DFT results

Formula & Symmetry & System & Method & Result \\
\hline
Cu$_4$Mn$_3$Ge$_2$ & - & film, in (10-10) orientation,, thickness ≈ 12 Å, indices referred to the ordered cell & DFT (PBEsol) & density of electronic states g(E) within roughly 0.2 eV on either side of the Fermi level 0.492 states/eV per atom; spin polarization near the Fermi level -7.73 %; maximum site-projected spin moment 3.479 Bohr magnetons \\
orthorhombic Cu$_5$Ge & Cmmm, #65 & (100) face, 7.3 Å thick film & HISS & density of electronic states g(E) within roughly 0.2 eV on either side of the Fermi level 0.240 states/eV per atom \\
tetragonal AuCuCa$_2$N & P4/mmm, #123 & - & DFT (LDA) & density of electronic states g(E) within roughly 0.2 eV on either side of the Fermi level 0.412 states/eV per atom \\
monoclinic Co$_2$NiCuO$_4$ & P2/m, #10 & - & DFT (PBEsol) & density of electronic states g(E) within roughly 0.2 eV on either side of the Fermi level 0.465 states/eV per atom \\
hexagonal ReTaSi & P-62m, #189 & - & DFT (LDA) & density of electronic states g(E) within roughly 0.2 eV on either side of the Fermi level 0.658 states/eV per atom \\
rhombohedral PtCr$_3$Hf$_2$ & R-3m, #166 & - & mBEEF & density of electronic states g(E) within roughly 0.2 eV on either side of the Fermi level 1.095 states/eV per atom \\
Au4Ga3Bi3 & P3m1 & -1% biaxial strain in the (0001) plane & DFT (PBEsol) & density of electronic states g(E) within roughly 0.2 eV on either side of the Fermi level 0.404 states/eV per atom; strain energy per atom 1.371 meV atom⁻¹; avg. in-plane stress (+ = tension) -0.974 GPa \\
Cu2GeTe3 & Imm2 & +1% biaxial strain in the (010) plane & r2SCAN-L & density of electronic states g(E) within roughly 0.2 eV on either side of the Fermi level 0.188 states/eV per atom \\
tetragonal BiSnGa & I4mm, #107 & under biaxial strain of +0.5% in the (100) plane & SCAN & density of electronic states g(E) within roughly 0.2 eV on either side of the Fermi level 0.486 states/eV per atom; average band velocity magnitude at E$_F$ 11.27 10⁵ m/s \\
trigonal MoVAs$_2$ & P-3m1, #164 & - & SCAN+rVV10 & density of electronic states g(E) within roughly 0.2 eV on either side of the Fermi level 0.514 states/eV per atom; average band velocity magnitude at E$_F$ 3.627 10⁵ m/s \\
Hf5BN4 & I4/m & - & hybrid DFT (HSE06) & density of electronic states g(E) within roughly 0.2 eV on either side of the Fermi level 0.212 states/eV per atom \\
rock-salt scandium monophosphide & Fm-3m, #225 & - & PBEsol+SOC & density of electronic states g(E) within roughly 0.2 eV on either side of the Fermi level 0.132 states/eV per atom \\
tetragonal Hf$_4$CB$_3$ & P4/mmm, #123 & - & HISS & density of electronic states g(E) within roughly 0.2 eV on either side of the Fermi level 0.291 states/eV per atom \\
YPdNiIn & F-43m & (110) surface, 7.0 Å film & DFT (PBEsol) & density of electronic states g(E) within roughly 0.2 eV on either side of the Fermi level 0.675 states/eV per atom \\
hexagonal Al$_3$Sc$_4$ & P6/mmm, #191 & - & DFT (LDA) & density of electronic states g(E) within roughly 0.2 eV on either side of the Fermi level 1.228 states/eV per atom \\
Ru2Al3 & I4/mmm & +2.25% shear strain between [100] and [001] & DFT (r2SCAN) & density of electronic states g(E) within roughly 0.2 eV on either side of the Fermi level 0.244 states/eV per atom; strain energy per atom 2.718 meV atom⁻¹; σ$_{shear}$ 2.838 GPa \\